First-principles data

## C8H4O4Sn [C2, monoclinic]
r²SCAN+rVV10 results
vibrational entropy at 50 K: 29 J/(mol K)
vibrational entropy at 100 K: 76 J/(mol K)
vibrational entropy at 200 K: 156 J/(mol K)
vibrational entropy at 298 K: 221 J/(mol K)
vibrational entropy at 600 K: 388 J/(mol K)
vibrational entropy at 1000 K: 552 J/(mol K)

## barium tungsten oxide-II (BaWO4)
r²SCAN results
vibrational entropy at 50 K: 16.8 J/(mol K)
vibrational entropy at 100 K: 46.8 J/(mol K)
vibrational entropy at 200 K: 99.6 J/(mol K)
vibrational entropy at 298 K: 141.6 J/(mol K)
vibrational entropy at 600 K: 231.0 J/(mol K)
vibrational entropy at 1000 K: 303.6 J/(mol K)
lab value: BaWO4 (tetragonal, I41/a): standard entropy 152 J/(mol K)

## Ca2Au3Al5 [Cmc21]
r²SCAN results
E_above_hull: 39 meV per atom
crystal binding energy relative to isolated atoms: 3.84 eV atom⁻¹
D(E_F): 0.35 per eV per atom
bare Sommerfeld coefficient: 8.3 mJ/(mol K²)
density: 6.96 g/cm³
formation energy with SOC: -0.627 eV atom⁻¹

## Ba2 Pd3 Rh1 Sn4 [P-4m2, tetragonal]
r²SCAN results
E_above_hull: 13 meV per atom
crystal binding energy relative to isolated atoms: 4.20 eV atom⁻¹
D(E_F): 0.57 per eV per atom
bare Sommerfeld coefficient: 13.5 mJ/(mol K²)
density: 8.02 g/cm³
formation energy with SOC: -0.714 eV atom⁻¹

## La3Y2Bi3 [P63/mcm]
r²SCAN+rVV10 results
E_above_hull: 36 meV per atom
crystal binding energy relative to isolated atoms: 4.57 eV atom⁻¹
D(E_F): 0.71 per eV per atom
bare Sommerfeld coefficient: 13.36 mJ/(mol K²)
density: 7.90 g/cm³
formation energy with SOC: -0.918 eV atom⁻¹

## Ni5 Pt4 [C2/m, monoclinic]
PBEsol+DMFT results
electronic specific heat coefficient C_el/T: 82.746 mJ/(mol K²)

## Np1 Rb4 Se5 [I4, tetragonal]
r²SCAN+rVV10 results
E_above_hull: 144 meV per atom
crystal binding energy relative to isolated atoms: 3.44 eV atom⁻¹
D(E_F): 0.56 per eV per atom
bare Sommerfeld coefficient: 13.3 mJ/(mol K²)
density: 4.50 g/cm³
formation energy with SOC: -1.276 eV atom⁻¹

## Cr2C [P-31m]
r²SCAN results
E_above_hull: 21 meV per atom
crystal binding energy relative to isolated atoms: 4.84 eV atom⁻¹
D(E_F): 0.27 per eV per atom
bare Sommerfeld coefficient: 1.89 mJ/(mol K²)
density: 6.15 g/cm³

## FeRu5 [Amm2]
r²SCAN results
E_above_hull: 52 meV per atom
crystal binding energy relative to isolated atoms: 5.97 eV atom⁻¹
D(E_F): 0.74 per eV per atom
bare Sommerfeld coefficient: 10.44 mJ/(mol K²)
density: 11.71 g/cm³

## Heusler Ru2MnSn
r²SCAN results
E_above_hull: 0.0 meV per atom
crystal binding energy relative to isolated atoms: 4.99 eV atom⁻¹
D(E_F): 0.61 per eV per atom
bare Sommerfeld coefficient: 5.76 mJ/(mol K²)
density: 10.44 g/cm³
formation energy with SOC: -0.217 eV atom⁻¹

## Ba2 C1 Co2 Ge2 [P-1, triclinic]
r²SCAN results
E_above_hull: 120 meV per atom
crystal binding energy relative to isolated atoms: 4.42 eV atom⁻¹
D(E_F): 0.46 per eV per atom
bare Sommerfeld coefficient: 7.63 mJ/(mol K²)
density: 6.02 g/cm³

## Hf1 Rh1 Y1 [C2/m, monoclinic]
r²SCAN results
E_above_hull: 49 meV per atom
crystal binding energy relative to isolated atoms: 5.93 eV atom⁻¹
D(E_F): 0.62 per eV per atom
bare Sommerfeld coefficient: 4.41 mJ/(mol K²)
density: 9.17 g/cm³
formation energy with SOC: -0.626 eV atom⁻¹

## Pt1 Si3 Y1 [I4mm, tetragonal]
r²SCAN results
E_above_hull: 75 meV per atom
crystal binding energy relative to isolated atoms: 5.52 eV atom⁻¹
D(E_F): 0.29 per eV per atom
bare Sommerfeld coefficient: 3.45 mJ/(mol K²)
density: 7.08 g/cm³
formation energy with SOC: -0.761 eV atom⁻¹

## Ag1 As4 Ba3 [Immm, orthorhombic]
r²SCAN+rVV10 results
E_above_hull: 105 meV per atom
crystal binding energy relative to isolated atoms: 3.73 eV atom⁻¹
D(E_F): 0.20 per eV per atom
bare Sommerfeld coefficient: 3.76 mJ/(mol K²)
density: 5.41 g/cm³

## In1 Pd1 Sn2 [P21/m, monoclinic]
r²SCAN results
E_above_hull: 135 meV per atom
crystal binding energy relative to isolated atoms: 3.45 eV atom⁻¹
D(E_F): 0.41 per eV per atom
bare Sommerfeld coefficient: 3.84 mJ/(mol K²)
density: 8.32 g/cm³
formation energy with SOC: -0.189 eV atom⁻¹

## Ga1 In3 Sr3 [C2/m, monoclinic]
r²SCAN results
E_above_hull: 29 meV per atom
crystal binding energy relative to isolated atoms: 2.76 eV atom⁻¹
D(E_F): 0.39 per eV per atom
bare Sommerfeld coefficient: 6.37 mJ/(mol K²)
density: 5.01 g/cm³

## CuAg2Al6 [Immm]
r²SCAN results
E_above_hull: 18 meV per atom
crystal binding energy relative to isolated atoms: 3.54 eV atom⁻¹
D(E_F): 0.28 per eV per atom
bare Sommerfeld coefficient: 5.85 mJ/(mol K²)
density: 4.65 g/cm³

## Fe2 Pu1 Si2 [C2/m, monoclinic]
r²SCAN results
E_above_hull: 0.0 meV per atom
crystal binding energy relative to isolated atoms: 4.82 eV atom⁻¹
D(E_F): 0.82 per eV per atom
bare Sommerfeld coefficient: 9.60 mJ/(mol K²)
density: 8.68 g/cm³
formation energy with SOC: -0.444 eV atom⁻¹

## In3 N4 Ti1 [Pm, monoclinic]
PBEsol+DMFT results
electronic specific heat coefficient C_el/T: 11.624 mJ/(mol K²)

## Sc6Ti2N7 [Fm-3m], element: Ti
r²SCAN, harmonic results
first phonon band gap edge ratio from r2SCAN (upper/lower, 1 when there is no gap): 1
r2SCAN-calculated energy of zero-point motion: 68.3 meV per atom
r²SCAN-calculated S_vib at 298 K: 240 J/(mol K)
average vibrational frequency of Ti (r2SCAN): 211 1/cm
titanium mean force constant ⟨F⟩ calculated with r2SCAN: 141 N/m
1D u_rms(Ti) at 0 K (r2SCAN): 0.0428 Å

## C8H18ClLiN2O4 [Fdd2, orthorhombic]
r²SCAN+rVV10 results
heat capacity at 50 K and constant volume: 78 J/(mol K)
heat capacity at 100 K and constant volume: 150 J/(mol K)
heat capacity at 200 K and constant volume: 241 J/(mol K)
heat capacity at 298 K and constant volume: 309 J/(mol K)
heat capacity at 600 K and constant volume: 496 J/(mol K)
heat capacity at 1000 K and constant volume: 636 J/(mol K)

## Ca5 Pd4 Zn1 [P4/mmm, tetragonal]
r²SCAN results
E_above_hull: 80 meV per atom
crystal binding energy relative to isolated atoms: 3.41 eV atom⁻¹
D(E_F): 0.26 per eV per atom
bare Sommerfeld coefficient: 6.2 mJ/(mol K²)
density: 5.21 g/cm³

## Na2Zn2Si2O7 [Ama2]
r²SCAN results
vibrational entropy at 50 K: 16 J/(mol K)
vibrational entropy at 100 K: 65 J/(mol K)
vibrational entropy at 200 K: 165 J/(mol K)
vibrational entropy at 298 K: 248 J/(mol K)
vibrational entropy at 600 K: 433 J/(mol K)
vibrational entropy at 1000 K: 588 J/(mol K)

## Ge2 Mn2 Sm1 [I4/mmm, tetragonal]
r²SCAN results
E_above_hull: 0.0 meV per atom
D(E_F): 0.47 per eV per atom
bare Sommerfeld coefficient: 5.50 mJ/(mol K²)
density: 7.25 g/cm³
total magnetization excluding 4f moments: 0.00 μB per formula unit